Task: estimate the MACE-MPA-0 (machine-learned potential) result for Ag2AuCa2Ni7 (Pm, No. 6).
Answer: volume of the unit cell (Z = 1) 181.0 Å³

Q: What does r²SCAN give for NiZn3 (Cm)?
A: The conventional cell volume is 1328 Å³, the number of atoms in the cell is 104 and the volume per atom is 12.77 Å³.

Task: estimate the r²SCAN result for W13Mo3 (Amm2).
Answer: conventional cell volume 507.5 Å³ and number of formula units Z 2

Q: What does SevenNet-0 (machine-learned potential) give for IrW3 (Pm-3n, No. 223)?
A: The volume of the unit cell is 127.2 Å³, the number of formula units Z is 2 and the volume per atom is 15.90 Å³.

Task: estimate the HSE result for BiCuGeTe (R3m, No. 160).
Answer: volume of the conventional unit cell (hexagonal axes) 345.8 Å³ and number of formula units Z 3

Task: estimate the B3LYP result for LiCrGe2O6 (P21/c).
Answer: unit cell volume 447.6 Å³ and number of formula units Z 4

Task: estimate the r²SCAN+rVV10 result for AlB2N3 (Cmcm).
Answer: unit cell volume (Z = 4) 224.3 Å³ and volume per atom 9.345 Å³

Q: What does PBEsol+U give for NaScO2 (R-3m)?
A: The unit cell volume (hexagonal axes, Z = 3) is 167.8 Å³ and the volume per atom is 13.98 Å³.

Task: estimate the r²SCAN result for LiLuPb (F-43m, No. 216).
Answer: cell volume V 277.7 Å³ and number of atoms in the cell 12

Q: What does PET-OMAD-S (machine-learned potential) give for ordered Hf0.5Zr0.5S2 (P2_1/m, No. 11)?
A: The conventional cell volume is 232.1 Å³ and the number of atoms in the cell is 12.

Q: What does r²SCAN+rVV10 give for zinc germanium phosphide (R3m, No. 160)?
A: The cell volume (hexagonal axes) is 238.6 Å³ and the number of atoms in the cell is 12.

Task: estimate the vdW-DF3-opt2 result for zirconium monosulfide (P4/nmm, No. 129).
Answer: volume of the unit cell 70.66 Å³, number of formula units Z 2 and volume per atom 17.67 Å³

Q: What does PBE+D3(BJ) give for berndtite (tin disulfide) (P-3m1, No. 164)?
A: The volume of the conventional unit cell (3 atoms) is 67.70 Å³.

Task: estimate the GGA-PBEsol result for F6Rb3Ru (I4/mmm, No. 139).
Answer: conventional cell volume 396.8 Å³ and number of atoms in the cell 20

Task: estimate the r²SCAN result for ordered In0.8Ga0.2P0.2Sb0.8 (R3m, No. 160).
Answer: cell volume (hexagonal axes, 30 atoms) 959.7 Å³

Q: What does GGA-PBE give for CaRuF5 (C2/c)?
A: The volume of the unit cell (Z = 4) is 433.2 Å³.

Q: What does MACE-MPA-0 (machine-learned potential) give for BO4Ta (F-43m, No. 216)?
A: The volume of the unit cell (24 atoms) is 452.7 Å³.

Task: estimate the LDA result for CuPt-ordered AsIn2Sb.
Answer: cell volume (hexagonal axes) 370.9 Å³ and number of formula units Z 3

Q: What does SevenNet-l3i5+D3(BJ) (machine-learned potential) give for S2Se8Sn3Ti2 (P3m1, No. 156)?
A: The volume of the conventional unit cell (15 atoms) is 350.2 Å³.

Task: estimate the PET-OMAD-S (machine-learned potential) result for Ga2Zn (C2/m, No. 12).
Answer: volume of the unit cell (6 atoms) 99.23 Å³ and volume per atom 16.54 Å³

Q: What does r²SCAN+rVV10 give for BaBi2Li2 (I4/mmm, No. 139)?
A: The unit-cell volume is 286.4 Å³ and the number of atoms in the cell is 10.

Task: estimate the r²SCAN result for Ge9Si (I-4).
Answer: unit cell volume 450.4 Å³, number of formula units Z 2 and volume per atom 22.52 Å³

Q: What does r²SCAN give for RuSb2Te (P-1, No. 2)?
A: The unit cell volume (16 atoms) is 406.9 Å³ and the volume per atom is 25.43 Å³.

Q: What does r²SCAN+rVV10 give for BrO6P2Pm (C2/m, No. 12)?
A: The unit cell volume (40 atoms) is 615.6 Å³.

Q: What does rMS-RPBEl give for Y3GeTe2 (P-3m1)?
A: The volume of the conventional unit cell is 170.8 Å³ and the number of atoms in the cell is 6.

Q: What does HSE give for LaNaO6Re2 (Pmc2_1, No. 26)?
A: The conventional cell volume (Z = 2) is 242.0 Å³.

Task: estimate the GGA-PBEsol result for Ca3W2P6 (I4/mmm).
Answer: conventional cell volume 478.9 Å³, number of formula units Z 2 and volume per atom 21.77 Å³

Q: What does PBE+D3(BJ) give for zirconium tetrachloride (P2/c, No. 13)?
A: The unit cell volume (Z = 2) is 272.4 Å³.

Task: estimate the GGA-PBEsol result for N2NbTi (I4_1/amd, No. 141).
Answer: unit cell volume (Z = 4) 158.8 Å³

Q: What does GGA-PBEsol give for Cu2CdSnTe2S2 (Fmm2)?
A: The volume of the conventional unit cell (32 atoms) is 793.2 Å³.

Q: What does r²SCAN give for FeNi8Pt2 (C2/m, No. 12)?
A: The volume of the conventional unit cell is 255.9 Å³ and the number of atoms in the cell is 22.

Q: What does PBE+D3 give for AgCuSnSe3 (Cm)?
A: The unit cell volume (Z = 2) is 305.4 Å³.